Compound  Space group  Method  Lowest energy barrier for long-range migration of interstitial H [eV]
hexagonal InGaO3  P63/mmc  r2SCAN (on a learned potential's structures, which DFT didn't relax again where its forces were small, with any size correction from that potential's own relaxations)  0.29